Computed values

When amorphous Co66B34 is calculated with r²SCAN (remark: a learned potential made the glass; this method failed its lab check), the vibrational thermal conductivity at 300 K is 0.89 W/mK. When amorphous Fe83P12Mo5 is calculated with r²SCAN (remark: a learned potential made the glass; this method failed its lab check), the vibrational thermal conductivity at 300 K is 0.93 W/mK.